Q: What does DFT (PBEsol) give for BaCoF6 (R-3m) (remark: doubtful)?
A: The volume of the conventional unit cell (hexagonal axes) is 319.8 Å³ and the number of atoms in the cell is 24.